Computed values

PBE+D3(BJ) run on SnPtS₄ in P2/m, two-dimensional structure, 2 layers finished: cleavage energy E_cl = 0.4 J m-2
HSE06 run on NaTaO₂F₂ in Pnc2 finished: computed minimum direct energy gap = 5.03 eV, computed band gap in the presence of spin-orbit coupling = 4.96 eV